Calculations on V3S3SeTe2 [Cm] with PBEsol+DMFT yield a γ_el of 43.623 mJ/(mol K²).
With PBEsol+DMFT, we obtain for Pt4CoNi3Ga4 [P-1] a γ_el of 41.94 mJ/(mol K²).
Calculations on Sr2TiNbO6 [I4/m] (+3% uniaxial strain along [110]) with PBEsol+DMFT yield a γ_el of 8.07 mJ/(mol K²).
With PBEsol+DMFT, we obtain for the (110) surface of MgZr3Co2 [P4/mmm] (4.3 Å film) a γ_el of 16.758 mJ/(mol K²).
With PBEsol+DMFT, we obtain for PdO2F [C2221] (on the lattice of NiO2F) a γ_el of 12.212 mJ/(mol K²).
Calculations on a sheet of PS2Ti2 [R-3m, no. 166] (layer number N = 1) with PBEsol+DMFT yield a γ_el of 6.330 mJ/(mol K²).
With PBEsol+DMFT, we obtain for AgAuNi3Sn [R3m, no. 160] a γ_el of 34.176 mJ/(mol K²).
With PBEsol+DMFT, we obtain for LaPRh [I41md, no. 109] a γ_el of 3.837 mJ/(mol K²).
With PBEsol+DMFT, we obtain for CoSbSr [P63/mmc, no. 194] a γ_el of 106.83 mJ/(mol K²).
Calculations on AuCd2In2Rh [P4mm, no. 99] (1/1 superlattice) with PBEsol+DMFT yield a γ_el of 6.834 mJ/(mol K²).
With PBEsol+DMFT, we obtain for Cu3F8Se [C222, no. 21] (in the Cu3TeF8 lattice) a γ_el of 44.22 mJ/(mol K²).
Calculations on Ag2Pd3Sb [P2/m, no. 10] with PBEsol+DMFT (remark: doubtful: differences from other cells or methods may come from unequal k-meshes, smearings or other settings) yield a γ_el of 7.446 mJ/(mol K²).
Calculations on CV [Cmcm, no. 63] with PBEsol+DMFT yield a γ_el of 2.862 mJ/(mol K²). As measured, CV (Fm-3m) has a Sommerfeld coefficient of 3.14 mJ/(mol K²) (nearly stoichiometric composition).
With PBEsol+DMFT, we obtain for Cr2Ni3Ir3 [Fmmm] a γ_el of 61.112 mJ/(mol K²).
With PBEsol+DMFT, we obtain for L10 CoPt [P4/mmm, no. 123] a γ_el of 44.80 mJ/(mol K²).
With PBEsol+DMFT, we obtain for TaRu [P4/nmm] a γ_el of 4.592 mJ/(mol K²).
With PBEsol+DMFT, we obtain for a Ca3Co4Ga2(010) slab [C2/m, no. 12] (d_slab = 4.1 Å) a γ_el of 184.59 mJ/(mol K²).
With PBEsol+DMFT, we obtain for Mo2NbSe4Te2 [P-6m2, no. 187] (+0.8% [11-20] uniaxial strain) a γ_el of 21.474 mJ/(mol K²).
Calculations on γ-O5Ti3 [C2/c, no. 15] (-3.6% [100] uniaxial strain) with PBEsol+DMFT yield a γ_el of 17.656 mJ/(mol K²).
With PBEsol+DMFT, we obtain for Co6Ge2Si [P-62m, no. 189] a γ_el of 74.772 mJ/(mol K²).
With PBEsol+DMFT, we obtain for Ni2Pb2Sn2Zn [Cm, no. 8] a γ_el of 7.301 mJ/(mol K²).
With PBEsol+DMFT, we obtain for NiSe4Y5 [I4/m, no. 87] a γ_el of 17.33 mJ/(mol K²).
With PBEsol+DMFT, we obtain for LaCoGa5 [P4/mmm] a γ_el of 5.425 mJ/(mol K²).
Calculations on C3Fe4O [R-3m, no. 166] with PBEsol+DMFT yield a γ_el of 72.912 mJ/(mol K²).